Computed values

Calculations on rock salt InSe (Fm-3m, No. 225) with optB88-vdW yield a volume of the unit cell of 211.1 Å³, a number of atoms in the cell of 8 and a volume per atom of 26.38 Å³.
With r2SCAN+D3(BJ), we obtain for fluorite IrO2 (Fm-3m) a unit cell volume (Z = 4) of 117.8 Å³ and a volume per atom of 9.815 Å³.
Calculations on FMgNZn (P-6m2, No. 187) with SevenNet-0 (machine-learned potential) yield a cell volume of 49.74 Å³ and a number of formula units Z of 1.
Calculations on Ba2NpZrO6 (C2/m) with DFT (r2SCAN) yield a volume of the conventional unit cell (Z = 2) of 318.6 Å³.
With GFN1-xTB (tight binding), we obtain for CoIrNi<sub>2</sub>Si<sub>4</sub> (Pm, No. 6) (remark: doubtful: it relaxed to a cell whose proportions differ from the given one's by over 8%) a unit cell volume (Z = 1) of 110.1 Å³.
With PET-OMat-S (machine-learned potential), we obtain for ZrO2 (Pca21) a unit cell volume (12 atoms) of 139.2 Å³ and a volume per atom of 11.60 Å³.
With DFT (r2SCAN), we obtain for Ba<sub>4</sub>I<sub>4</sub>Po (C2/m, No. 12) a conventional cell volume of 857.4 Å³ and a number of formula units Z of 2.
Calculations on CoNiSi<sub>2</sub> (Pmc2<sub>1</sub>, No. 26) with PET-OMat-S (machine-learned potential) yield a conventional cell volume of 95.34 Å³ and a number of formula units Z of 2.
Calculations on AlIn<sub>2</sub>N<sub>3</sub> (P-3m1, No. 164) with PET-OMAD-S (machine-learned potential) yield a unit cell volume of 66.74 Å³ and a number of formula units Z of 1.
With DFT (LDA), we obtain for A15 Nb<sub>3</sub>Sn a volume of the unit cell of 142.3 Å³ and a number of atoms in the cell of 8.
With PBE+D3(BJ), we obtain for CdTiO2Cl2 (Pmm2) a unit cell volume (Z = 1) of 108.9 Å³.
Calculations on AgBi<sub>5</sub>Te<sub>2</sub> (R3m, No. 160) with r2SCAN+rVV10 yield a unit cell volume (hexagonal axes) of 780.5 Å³, a number of formula units Z of 3 and a volume per atom of 32.52 Å³.